DFT results

Within HSE06 hybrid DFT, PbGe3Te4 (space group R3m) is found to have a unit cell volume (hexagonal axes, 24 atoms) of 730.7 Å³. Within r2SCAN meta-GGA, PdCo₆La₁₂ (space group No. 204) is found to have a unit cell volume (38 atoms) of 1026 Å³. Within DFT (PBEsol), La4SiSbS2 (space group Imma) is found to have a unit cell volume (32 atoms) of 889.6 Å³ and a volume per atom of 27.80 Å³. Within r2SCAN meta-GGA, Ga₁₆Rh₇Zr₆ (space group No. 225) is found to have a unit cell volume (Z = 4) of 1863 Å³. Al₃Ir₄CsSi (space group No. 129) was studied in r2SCAN+rVV10, where its unit cell volume equals 634.3 Å³ and its number of atoms in the cell equals 36. Within r2SCAN meta-GGA, AmClF₂ (space group No. 63) is found to have a unit cell volume of 280.3 Å³ and a number of atoms in the cell of 16. LiClF₂ (space group No. 15) was studied in r2SCAN+rVV10, where its unit cell volume (16 atoms) equals 224.5 Å³. Within r2SCAN meta-GGA, LaPd2GeP (space group I4mm) is found to have a unit cell volume of 185.3 Å³ and a number of atoms in the cell of 10. WIr7 (space group Fm-3m) was studied in DFT (PBEsol), where its unit cell volume (Z = 4) equals 453.6 Å³. TiCu2 (space group Cmcm) was studied in HSEsol, where its unit cell volume (Z = 4) equals 154.1 Å³. Within r2SCAN+rVV10, SnP₂Se₃S₃ (space group No. 146) is found to have a unit cell volume (hexagonal axes, 27 atoms) of 661.2 Å³. Within DFT (PBEsol), Al₃In₅P₄Sb₄ (space group No. 160) is found to have a unit cell volume (hexagonal axes) of 1333 Å³ and a number of formula units Z of 3.